Calculated properties

According to GGA-PBEsol, Ge substituting for Al in AlSb [F-43m] (1 in 27) (remark: doubtful) has a net spin moment of the cell of 0.206 μB and a largest spin moment on one atom of 0.023 μB. At the r²SCAN+rVV10 level, a Pb(111) (Fm3̄m)/Pr₂O₂Te(101) (I4/mmm) junction shows a shortest distance across of 3.04 Å and an interface dipole of 1.60 eV. At the r²SCAN level, GdAlO3 [Pm-3m] shows a Neel temperature of 3.5 K, a mean field temperature of 4.8 K, a Curie Weiss temperature of -6.1 K, a magnon bandwidth of 0.36 meV and a fastest magnon speed of 0.13 km/s. When GdAlO3 (orthorhombic perovskite, Pnma) is measured, the Curie-Weiss temperature is -4.6 K. When GdAlO3 (perovskite type, Pnma) is measured, the Néel temperature is 4 K. At the r²SCAN+rVV10 level, NH4Be(NH3)F3·NH3 [P212121] shows a distance to the next valence band of 0.00 eV. At the LDA level, AuBSe2 [I-42d] (remark: doubtful) shows a hole mass (harmonic mean over directions) of 0.519 m_e. At the r²SCAN level, Y4GaC2Bi [P-6m2] shows a field gradient Vzz (Bi) of -90.0 ×10²¹ V/m², a field gradient's asymmetry (Bi) of 0.00, a quadrupole coupling size (Bi) of 918 MHz and a highest NQR line (Bi) of 153 MHz. According to r²SCAN+rVV10, C₄H₆N₄O₃Se₂ [P1̄] (at a pressure of 1 GPa) has a computed smallest direct gap of 3.238 eV. At the r²SCAN level, MgTiSiO₅ [Cc] (T/K = 300) shows a median free path (heat carriers) of 15 nm, a median speed (heat carriers) of 3.8 km/s and a median lifetime (heat carriers) of 3.2 ps. At the r²SCAN level, Pt₁₀PdAu [C2/m] shows a longitudinal speed of sound in a polycrystal of 3.997 km/s, a transverse speed of sound in a polycrystal of 1.622 km/s and an elastic Debye temperature of 219.6 K. At the r²SCAN level, a neutral V_Si center in Zr₃Cu₄Si₄ [Immm] (Wyckoff position 4i (0, 0, 0.22), Si-rich limit) shows a unrelaxed formation energy of 2.49 eV and a change of net moment of 0.0 μB. At the r²SCAN level, Fe₁₀Al₆B [P3̄1m] shows a resistivity times mean free path along worst axis of 17.0 ×10⁻¹⁶ Ω m² and a spin polarisation of current of 51 %. According to r²SCAN+rVV10, a Ti₂O(101̄0) (P3̄m1)/MgTe₂(100) (Pa3̄) junction has a shortest distance across of 2.58 Å and an interface dipole of -0.06 eV. At the r²SCAN+SOC level, BN₂S₂OF₇ [P2₁/m] shows a valence spin splitting of 0.00 meV, a valence spin splitting coefficient α of 0.00 eV Å, a conduction spin splitting of 0.00 meV and a conduction spin splitting coefficient α of 0.00 eV Å. According to r²SCAN, Ta₃Fe [Pm3̄n] has a bulk modulus of 194 GPa. According to r²SCAN, LaTiAs₂ [R3̄m] has a unscreened plasma energy of free electrons of 2.46 eV, a least unscreened plasma energy over polarisations of 2.36 eV, a lowest plasmon of 15.97 eV, a sunlight absorbed by an opaque piece of 55 %, a daylight through a 10 nm film of 29 % and a width of hyperbolic range of 0.00 eV. At the r²SCAN level, β-Ti₂Be₁₇ shows a states at the Fermi level per eV per atom of its element (Ti 3d) of 0.69.